DFT results

Crystal & Space group & Theory & Result \\
\hline
PbPt$_{2}$O$_{6}$ & Pmn2$_{1}$ & r2SCAN & unit cell volume (Z = 2) 231.7 Å³ \\
ordered Mg$_{0.75}$Zn$_{0.25}$O & P4/mmm & r2SCAN & unit cell volume 75.05 Å³; number of atoms in the cell 8 \\
simple cubic germanium & Pm$\bar{3}$m & r2SCAN & unit cell volume (1 atom) 19.21 Å³; volume per atom 19.21 Å³ \\
rock-salt zirconium(IV) carbide & Fm$\bar{3}$m & optB88-vdW & unit cell volume 105.0 Å³; number of formula units Z 4 \\
Lu$_{2}$FeGa$_{8}$ & P4/mmm & PBE & unit cell volume 193.8 Å³; number of formula units Z 1; volume per atom 17.62 Å³ \\
Na4OI2 & I4/mmm & rev-vdW-DF2 & unit cell volume 344.7 Å³; number of formula units Z 2 \\
Sr$_{3}$MoN$_{4}$ & C2/c & r2SCAN & unit cell volume 1804 Å³; number of atoms in the cell 96 \\
Ca$_{2}$CN$_{2}$F$_{2}$ & P$\bar{3}$m1 & PET-MAD-S 1.6 (machine-learned potential) & unit cell volume (Z = 1) 99.68 Å³ \\
BeMg$_{3}$S$_{2}$Se$_{2}$ & R3m & r2SCAN & unit cell volume (hexagonal axes, 24 atoms) 532.4 Å³; volume per atom 22.18 Å³ \\
RbKAg$_{4}$Te$_{3}$ & C2/m & r2SCAN+rVV10 & unit cell volume (36 atoms) 1043 Å³; volume per atom 28.98 Å³ \\
Co$_{5}$PtNi$_{2}$ & I4/mmm & N12 & unit cell volume (Z = 2) 178.3 Å³ \\
cubic perovskite CaMoO3 & Pm-3m & PET-OMat-S (machine-learned potential) & unit cell volume 64.97 Å³; number of formula units Z 1 \\
BeZn$_{3}$Se$_{4}$ & I$\bar{4}$2m & r2SCAN & unit cell volume 339.6 Å³; number of atoms in the cell 16 \\
TiV5Mo2 & I4/mmm & HISS & unit cell volume 223.6 Å³; number of atoms in the cell 16 \\
ordered Ta$_{0.5}$Nb$_{0.5}$As$_{0.5}$P$_{0.5}$ & Pmm2 & HSE06 & unit cell volume (8 atoms) 131.3 Å³ \\
In$_{4}$SeS & R$\bar{3}$m & HSE06 & unit cell volume (hexagonal axes) 968.0 Å³; number of formula units Z 6 \\
Hg$_{7}$Se$_{5}$Te$_{2}$ & R3m & r2SCAN & unit cell volume (hexagonal axes) 1316 Å³; number of atoms in the cell 42 \\
IrIn$_{3}$ & I$\bar{4}$ & r2SCAN & unit cell volume 667.5 Å³; number of formula units Z 8 \\
Ta5Ge3 & I4/mcm & HSE06+D3 & unit cell volume (32 atoms) 506.2 Å³ \\
Mo$_{3}$CoP$_{4}$ & Pm & r2SCAN+rVV10 & unit cell volume (Z = 1) 110.9 Å³ \\
TlPbMn$_{2}$SeBr$_{5}$ & Amm2 & HSEsol & unit cell volume (20 atoms) 547.4 Å³ \\
HfPtCuAl & F-43m & r2SCAN & unit cell volume (16 atoms) 249.9 Å³; volume per atom 15.62 Å³ \\
KMgAuTe$_{2}$ & Cmme & r2SCAN+rVV10 & unit cell volume (Z = 4) 642.2 Å³ \\
Zr$_{5}$SiSn$_{3}$ & P6$_{3}$/mcm & PBEsol & unit cell volume 372.0 Å³; number of atoms in the cell 18; volume per atom 20.67 Å³ \\
CsSiS$_{3}$ & P$\bar{1}$ & r2SCAN & unit cell volume 283.8 Å³; number of formula units Z 2 \\
HfRe$_{2}$ & P6$_{3}$/mmc & r2SCAN & unit cell volume 204.6 Å³; number of formula units Z 4; volume per atom 17.05 Å³ \\
ScAgAlSn & Pmmm & HSE06 & unit cell volume 78.17 Å³; number of formula units Z 1; volume per atom 19.54 Å³ \\
K$_{5}$Np$_{2}$F$_{12}$ & C2/m & r2SCAN & unit cell volume (Z = 2) 715.2 Å³ \\
NbRu$_{2}$ & Fd$\bar{3}$m & PBE & unit cell volume 378.0 Å³; number of atoms in the cell 24; volume per atom 15.75 Å³ \\
α-quartz GeO2 & P3221 & PET-MAD-S 1.6 (machine-learned potential) & unit cell volume 123.1 Å³; number of formula units Z 3 \\
ScUO4 & R-3m & r2SCAN & unit cell volume (hexagonal axes, Z = 3) 213.5 Å³; volume per atom 11.86 Å³ \\
Sr2TiSnO6 & I4/m & PET-MAD-S 1.6 (machine-learned potential) & unit cell volume (20 atoms) 252.0 Å³ \\